intermetallic ScCu$_2$Zn$_5$ (space group Immm, orthorhombic) by r2SCAN → width of hyperbolic range 0.00 eV, mean interband ε2 from 800 to 2500 nm 37
Sr6Pd2Zn (space group P-31m) by r2SCAN → width of hyperbolic range 0.00 eV, mean interband ε2 from 800 to 2500 nm 33
gold tin telluride (AuSn$_5$Te$_4$) (space group I4/mmm, tetragonal) by r2SCAN+rVV10 → width of hyperbolic range 0.00 eV, mean interband ε2 from 800 to 2500 nm 53
intermetallic Ca$_2$Ir$_2$GaAl$_3$ (space group Cm, monoclinic) by r2SCAN → width of hyperbolic range 0.00 eV, mean interband ε2 from 800 to 2500 nm 28
Hf4Ir2Cu3 (space group P-3m1) by r2SCAN → width of hyperbolic range 0.00 eV, mean interband ε2 from 800 to 2500 nm 43
intermetallic Mg$_4$Ag$_5$Al (space group P4/mmm, tetragonal) by r2SCAN → width of hyperbolic range 0.00 eV, mean interband ε2 from 800 to 2500 nm 15
actinium platinum silicide (Ac$_3$Pt$_4$Si$_2$) (space group C2/m, monoclinic) by r2SCAN → width of hyperbolic range 0.00 eV, mean interband ε2 from 800 to 2500 nm 39
intermetallic LaAu$_4$Al (space group Cmmm, orthorhombic) by r2SCAN → width of hyperbolic range 0.00 eV, mean interband ε2 from 800 to 2500 nm 35